Calculated properties

tetragonal WMo₂O₆ (P4₂/mnm, #136) | r2SCAN+U | energy above the convex hull 0.0 meV per atom | mass density 7.33 g/cm³
cubic Hg₃Se₂Cl₂ (I2₁3, #199), at 300 kelvin | r2SCAN+rVV10 | cutoff frequency for 50% of the phonon heat transport 13 1/cm | cutoff frequency for 90% of the phonon heat transport 44 1/cm
hexagonal FeCo₃Ni₃ (P6₃/m, #176) | DFT (r2SCAN) | formation energy from the elements -0.05 eV atom⁻¹
Sc6GeSb2Te3 (C2/m) | DFT (r2SCAN) | real relative permittivity (n² − k²) at 633 nm 7.7 | dielectric loss factor ε″ at 633 nm wavelength 12